{"compound": "trigonal ScCrPoO6", "space_group": "P-31c", "method": "DFT-r2SCAN", "distance between the nearest chromium and oxygen atoms [Å]": 1.94, "distance between the nearest polonium and oxygen atoms [Å]": 2.10, "distance between the nearest scandium and oxygen atoms [Å]": 2.15}